DFT results

| formula | space group | theory | max. longitudinal piezo coefficient e [C/m2] | maximum longitudinal piezoelectric coefficient d_33* [pC/N] | largest shear component of the piezoelectric strain tensor [pC/N] | hydrostatic piezoelectric strain coefficient (magnitude) [pC/N] | longitudinal piezoelectric g constant maximised over direction [mV m/N] | maximum thickness-mode electromechanical coupling coefficient k_t² [%] |
|---|---|---|---|---|---|---|---|---|
| Bi6Sr4O19 | I23 | r2SCAN | 0.46 | 12.0 | 20.7 | 0.0 | 90.4 | 2.1 |